DFT results

compound, space group, system, theory, result
AgPS, "Pnma, No. 62", conduction-band electrons, HSE06 + spin-orbit coupling, "Seebeck coefficient (1e+18 cm⁻³ doping, 300 K) -576 μV K⁻¹; Seebeck coefficient (1e+19 cm⁻³ doping, 300 K) -377 μV K⁻¹; Seebeck coefficient (1e+20 cm⁻³ doping, 300 K) -182 μV K⁻¹; Seebeck coefficient (1e+21 cm⁻³ doping, 300 K) -41 μV K⁻¹"
PtGe₁₃Si₁₇P, "P1, No. 1", -, DFT (r2SCAN), Si 3p orbital occupancy per atom 2.7; Si 3p-band center vs. EF (occupied states) -4.13 eV; P 3p orbital occupancy per atom 3.6; P 3p-band center vs. EF (occupied states) -4.59 eV